Computed values

| Compound | Space group | Theory | Remark | Result |
|---|---|---|---|---|
| AsTe3 | R3m | PET-OMat-S (machine-learned potential) | - | unit cell volume (hexagonal axes) 349.7 Å³; number of atoms in the cell 12 |
| Ag2FeSnTe4 | I-42m | r2SCAN | - | cell volume 511.0 Å³; number of formula units Z 2 |
| InNi3Si2 | P6/mmm | PBEsol | - | volume of the unit cell 82.13 Å³; number of atoms in the cell 6 |
| C15 Co2Nb | - | r2SCAN | - | unit cell volume 311.3 Å³; number of atoms in the cell 24 |
| Cr3HfN4 | Pm-3m | MACE-MPA-0 (machine-learned potential) | not the ground state | cell volume V (Z = 1) 77.86 Å³ |
| TaRu3 | P-6m2 | r2SCAN | - | cell volume (Z = 1) 58.52 Å³ |
| Li2KCsTe2 | P4mm | r2SCAN | - | conventional cell volume (6 atoms) 201.9 Å³ |
| GaCuS2 | Pmn21 | PET-MAD-S 1.6 (machine-learned potential) | - | unit cell volume 150.8 Å³; number of atoms in the cell 8 |
| Hg3Mg2S4Se | R3m | SevenNet-0 (machine-learned potential) | - | unit cell volume (hexagonal axes) 787.2 Å³; number of formula units Z 3; volume per atom 26.24 Å³ |
| VTlK2Se4 | I-42m | PET-OMat-S (machine-learned potential) | - | cell volume V 512.3 Å³; number of formula units Z 2 |
| Ga2TeSe | P-6m2 | HSE06+D3 | - | unit-cell volume 222.5 Å³; number of formula units Z 2 |
| V5Ru4Co | P4/mmm | PET-OMat-S (machine-learned potential) | - | volume of the conventional unit cell (10 atoms) 133.1 Å³ |